Calculated properties

- RhRu₅ [No. 155]: PBEsol volume of the unit cell (hexagonal axes, 18 atoms) 240.1 Å³
- InZr₂C MAX phase: PET-MAD-S 1.6 (machine-learned potential) unit cell volume 147.9 Å³, number of atoms in the cell 8, volume per atom 18.49 Å³